| Formula | Space group | Case | Functional | Remark | Result | experimental value |
|---|---|---|---|---|---|---|
| Zr6Al2BC | Fm-3m | 1 + 1 superlattice | TPSS | doubtful: the average over energy may be far from the value at the Fermi level itself, and can even change the other way | N(E) within ~0.4 eV of EF 0.487 states/eV per atom | - |
| Ca2Co2Cu | Immm | spins parallel | PBEsol | - | N(E) within ~0.4 eV of EF 1.050 states/eV per atom; spin polarization near the Fermi level -37.34 %; maximum site-projected spin moment 0.925 μ_B | - |
| Ru2CuAl6 | C2/c | [010] axis strained by -1.5%, remaining dimensions unchanged | r2SCAN | - | N(E) within ~0.4 eV of EF 0.443 states/eV per atom; E_strained − E_unstrained 1.862 meV/atom; σ_uniaxial (tensile > 0) -2.344 GPa | - |
| MnS2 | Pm | - | vdW-DF2 | - | N(E) within ~0.4 eV of EF 0.280 states/eV per atom; maximum site-projected spin moment 2.531 μ_B | MnS2 (Pa-3): ordered moment 5 μB (for Mn, 4.2 K) |
| Mn2Ag2AsS6 | C2/m | spin-unpolarized | r2SCAN | - | N(E) within ~0.4 eV of EF 0.459 states/eV per atom | - |
| A15 V3Si | Pm-3n | Be_Si center, sublattice concentration 1/8 | rev-vdW-DF2 | - | N(E) within ~0.4 eV of EF 1.311 states/eV per atom | - |
| Hf5Si3 | P-31m | Sr_Hf center (15-fold site), sublattice concentration 1/30 | r²SCAN+SOC | - | N(E) within ~0.4 eV of EF 0.476 states/eV per atom | - |
| SrLaPd6Au4 | Immm | - | r²SCAN+SOC | doubtful: the average over energy may be far from the value at the Fermi level itself, and can even change the other way | N(E) within ~0.4 eV of EF 0.449 states/eV per atom | - |
| Ca3Cu2 | P4/mbm | Na substituting for Ca (6-fold site), 1 in 18 | rev-vdW-DF2 | - | N(E) within ~0.4 eV of EF 0.659 states/eV per atom | - |
| NbSn3S5Se3 | Cm | at 2 GPa | HSE06 | - | N(E) within ~0.4 eV of EF 0.232 states/eV per atom | - |
| B1 ScS | - | Hf_Sc center, sublattice concentration 1/16 | r2SCAN | - | N(E) within ~0.4 eV of EF 0.542 states/eV per atom | - |
| Nb4MoSi3C8 | P3m1 | +1.6% biaxial strain in the (0001) plane | LDA | doubtful: the average over energy may be far from the value at the Fermi level itself, and can even change the other way | N(E) within ~0.4 eV of EF 0.475 states/eV per atom | - |
| Ba2CuZn | P63/mmc | Cd substituting for Cu, 1 in 8 | r²SCAN+rVV10 | - | N(E) within ~0.4 eV of EF 0.859 states/eV per atom | - |
| WTiMo2Te8 | P-6m2 | P_Te center (site 1 of 4), sublattice concentration 1/24 | r²SCAN+rVV10 | - | N(E) within ~0.4 eV of EF 0.278 states/eV per atom | - |
| Ta7NbN4 | P3m1 | - | BEEF-vdW | - | N(E) within ~0.4 eV of EF 0.432 states/eV per atom | - |
| CoIn2 | Fddd | - | HISS | - | N(E) within ~0.4 eV of EF 0.412 states/eV per atom | - |
| SiGe2Sb3Te9 | Cm | - | r²SCAN+rVV10 | - | N(E) within ~0.4 eV of EF 0.440 states/eV per atom | - |
| cubic KCuF3 | - | Cl_F center, dopant: Cl, 8.33% | r2SCAN | - | N(E) within ~0.4 eV of EF 0.331 states/eV per atom | - |
| MoRu2Ni | P4/mmm | Zn_Ni center, sublattice concentration 1/8 | HISS | - | N(E) within ~0.4 eV of EF 0.444 states/eV per atom | - |
| SrLaTeSe | R3m | Se_Te⁰ center, 28-atom supercell | r²SCAN+D3(BJ)-ATM | - | N(E) within ~0.4 eV of EF 0.461 states/eV per atom | - |
| Sc2SbTe | P4/mmm | Se substituting for Te, 1 in 8 | vdW-DF3-opt2 | - | N(E) within ~0.4 eV of EF 0.511 states/eV per atom | - |
| FeCo4 | P-6m2 | Ni substituting for Fe, 25% Ni | HSE06 | - | N(E) within ~0.4 eV of EF 0.359 states/eV per atom; spin polarization near the Fermi level -37.89 %; cell spin magnetic moment 41.17 μ_B; maximum site-projected spin moment 3.160 μ_B | - |
| V5B6 | Cmmm | - | r²SCAN+rVV10 | - | N(E) within ~0.4 eV of EF 0.354 states/eV per atom | - |
| Zr6Al2GaC3 | C2/m | - | PBEsol | - | N(E) within ~0.4 eV of EF 0.415 states/eV per atom; Voigt–Reuss–Hill shear modulus 75.85 GPa; isotropic Young's modulus in the Voigt–Reuss–Hill (VRH) scheme 190.3 GPa; highest Γ-point phonon frequency of the simulation cell 594.1 1/cm; alloy formation enthalpy from the R-3m parent compounds Zr2GaC and Zr2AlC 3.661 meV/atom; Poisson's ratio (Hill) 0.254 | - |